Simulation summary

We ran DD-r²SCANH with spin-orbit coupling on BiHfVO6 [P21212] and found that its DD-r²SCANH E_g(min. direct) − E_g(fundamental) is 0.00 eV.